Task: estimate the r2SCAN+rVV10 result for Zn2TaN3 (Cmc2_1).
Answer: conventional cell volume 299.3 Å³ and number of formula units Z 4

Q: What does SevenNet-l3i5 (machine-learned potential) give for SrTi2HfO6 (R32)?
A: The conventional cell volume (hexagonal axes) is 354.5 Å³, the number of atoms in the cell is 30 and the volume per atom is 11.82 Å³.

Q: What does r2SCAN+rVV10 give for Mg11Al2O2(NH)2(CN2)9Cl2 (P-3m1)?
A: The conventional cell volume is 534.2 Å³ and the number of atoms in the cell is 48.

Q: What does GFN1-xTB (tight binding) give for CV2 (P-3m1)?
A: The conventional cell volume is 32.29 Å³ and the number of formula units Z is 1.

Q: What does PBE+D3(BJ) give for 3R-tungsten disulfide?
A: The conventional cell volume (hexagonal axes, Z = 3) is 156.2 Å³.

Task: estimate the PET-OMAD-S (machine-learned potential) result for ordered Cd0.5Hg0.5Se0.5Te0.5 (I-4m2).
Answer: conventional cell volume 1005 Å³, number of atoms in the cell 32 and volume per atom 31.42 Å³

Task: estimate the rev-vdW-DF2 result for Hf2ZrSe6 (R-3).
Answer: conventional cell volume (hexagonal axes) 673.0 Å³ and number of formula units Z 3

Q: What does DFT-PBEsol give for TaPt3 (Pm-3m)?
A: The conventional cell volume is 61.63 Å³ and the number of formula units Z is 1.

Task: estimate the BLYP result for Na2LiAu3C6 (R32).
Answer: conventional cell volume (hexagonal axes) 770.8 Å³ and number of formula units Z 3

Task: estimate the DFT (r2SCAN) result for Hf3Al7Si2 (I-4m2).
Answer: conventional cell volume (24 atoms) 391.7 Å³ and volume per atom 16.32 Å³

Task: estimate the DFT (r2SCAN) result for TiNbCCl2 (P3m1).
Answer: conventional cell volume (5 atoms) 83.40 Å³

Task: estimate the hybrid DFT (HSE06) result for Mg2CdZnSe4 (Cm).
Answer: conventional cell volume 418.1 Å³ and number of formula units Z 2

Task: estimate the r2SCAN+rVV10 result for Cs3HF2 (I4/mmm).
Answer: conventional cell volume 328.1 Å³, number of atoms in the cell 12 and volume per atom 27.34 Å³

Q: What does MACE-MPA-0 (machine-learned potential) give for LuBiAl2O6 (R3)?
A: The conventional cell volume (hexagonal axes) is 330.6 Å³, the number of atoms in the cell is 30 and the volume per atom is 11.02 Å³.

Task: estimate the optB88-vdW result for InSb3Se3Te3 (Cm).
Answer: conventional cell volume (Z = 2) 619.0 Å³

Task: estimate the HSE06+D3 result for LaFBr2 (P6_3/mmc).
Answer: conventional cell volume 219.5 Å³ and number of atoms in the cell 8

Q: What does SG4 give for Sc4AsP2Te (Cmmm)?
A: The conventional cell volume is 320.1 Å³ and the number of atoms in the cell is 16.

Q: What does r2SCAN+rVV10 give for Cu3Al5As2Se6 (I2_13)?
A: The conventional cell volume is 1388 Å³ and the number of formula units Z is 4.

Q: What does PET-OMAD-S (machine-learned potential) give for La2STeH2 (P-3m1)?
A: The conventional cell volume (Z = 1) is 117.8 Å³.

Q: What does DFT (LDA) give for TlCl (thallium chloride) (Cmcm)?
A: The conventional cell volume (8 atoms) is 220.3 Å³ and the volume per atom is 27.53 Å³.

Task: estimate the DFT-PBEsol result for Sc4YN5 (I4/mmm).
Answer: conventional cell volume 237.5 Å³ and number of formula units Z 2

Q: What does HSE12s give for ordered Zr2Sn0.25Ge0.75 (I4mm)?
A: The conventional cell volume is 498.8 Å³ and the number of atoms in the cell is 24.

Q: What does DFT (r2SCAN) give for rocksalt yttrium nitride (Fm-3m)?
A: The conventional cell volume is 117.4 Å³, the number of atoms in the cell is 8 and the volume per atom is 14.68 Å³.

Q: What does hybrid DFT (HSE06) give for LiScHf2O6 (R3)?
A: The conventional cell volume (hexagonal axes) is 350.9 Å³ and the number of formula units Z is 3.